Computed values

Crystal; Space group; System; Functional; Transition level ε(0/+) measured from the VBM [eV]; Transition level ε(0/+) measured down from the CBM [eV]; Transition level ε(−/0) measured from the VBM [eV]; Transition level ε(−/0) measured down from the CBM [eV]; Transition level ε(2−/−) measured from the VBM [eV]; Transition level ε(2−/−) measured down from the CBM [eV]
AgHg2AlTe4; I-42m, no. 121; aluminum vacancy; r2SCAN+rVV10 with HSE06 band edges; 0.18; 0.78; 0.24; 0.73; 0.38; 0.58